DFT results

Task: estimate the r2SCAN+rVV10 result for K2P4SnZn3 [No. 8].
Answer: energy of formation -0.45 eV per atom

Q: What does r²SCAN give for W68Fe16Mo16 glass (at.%) (remark: a learned potential made the glass; some cells are partly ordered)?
A: The harmonic heat capacity (500 K) is 0.164 J/(g K) and the harmonic heat capacity (600 K) is 0.165 J/(g K).

Q: What does r²SCAN give for Al4GeLa2Pd3 [No. 115]?
A: The field gradient Vzz (La) is 6.84 ×10²¹ V/m², the field gradient's asymmetry (La) is 0.94, the quadrupole coupling size (La) is 34.1 MHz, the highest NQR line (La) is 6.61 MHz, the field gradient Vzz (Ge) is -11.1 ×10²¹ V/m² and the field gradient's asymmetry (Ge) is 0.00.

Q: What does r2SCAN+rVV10 give for Ga2Ta3 [No. 127]?
A: The shear modulus is 124 GPa and the Young's modulus is 310 GPa.

Task: estimate the AM05 result for uvarovite garnet Ca3Cr2O12Si3.
Answer: spin moment of Cr 2.38 μB

Task: estimate the r2SCAN+rVV10 result for Te7Y5 [No. 12].
Answer: states at the Fermi level per eV per atom of its element (Y 4d) 0.46, states at the Fermi level per eV per atom of its element (Te 5s) 0.002 and states at the Fermi level per eV per atom of its element (Te 5p) 0.033

Q: What does r2SCAN+rVV10 give for C2/m As2Te3(001) on Fm-3m K2SnCl6(110)?
A: The work of separation is 0.14 J/m², the shortest distance across is 3.19 Å and the interface dipole is 0.01 eV.

Task: estimate the r2SCAN with HSE06 band edges result for an Au vacancy in Au2BaP4 [No. 70] (in the growth environment that most promotes this defect).
Answer: formation energy with Fermi level at valence band top (charge 0) 1.03 eV and formation energy with Fermi level at valence band top (charge -1) 1.11 eV

Q: What does PET-OMat-S (machine-learned potential) give for CrWZr [No. 115]?
A: The lowest optical phonon at the zone centre (negative if imaginary) is 113.9 cm⁻¹.

Q: What does r2SCAN+D4 give for orthorhombic diruthenium trisilicide?
A: The energy of formation is -0.65 eV per atom.

Task: estimate the r²SCAN result for In6YZr [No. 123].
Answer: volume 23.4 Å³ per atom

Task: estimate the HSE result for P substituting for Al in amorphous Al42.86O42.86N14.29 (mean of the individual site values) (remark: this method failed its lab check in oxides; a learned potential made the glass).
Answer: effective correlation energy U (charge +1) -1.49 eV and effective correlation energy U (charge 0) 2.48 eV

Q: What does r2SCAN with HSE06 band edges give for Ti2AlC deposited on AlGaAs2 (001) (remark: this method failed a lab check: a barrier's change between two contacts on one III–V crystal; this method failed a lab check: a barrier's change between two nitrides or other such compounds on Si or Ge)?
A: The electron barrier is 0.77 eV and the hole barrier is 0.97 eV.

Task: estimate the PET-OMat-S (machine-learned potential) result for Au substituting for Pt in PdPt2Si4 [No. 166] (1/8 substitution).
Answer: substitution energy 1.79 eV

Q: What does HSE give for Al5As3Ga2P4 [No. 160] ((10-10)-plane biaxial strain: +0.5%)?
A: The lattice constant c is 67.71 Å, the density is 3.422 g/cm³, the mean distance to the nearest neighbour is 2.395 Å, the shortest distance from As to its first shell of neighbours is 2.427 Å, the longest distance from As to its first shell of neighbours is 2.465 Å and the strain normal to the (10-10) plane is -0.306 %.

Q: What does r²SCAN give for InNi2Tb2 [No. 127]?
A: The mean Bader basin volume (Tb) is 17.3 Å³, the mean Bader basin volume (Ni) is 19.0 Å³ and the mean Bader basin volume (In) is 26.4 Å³.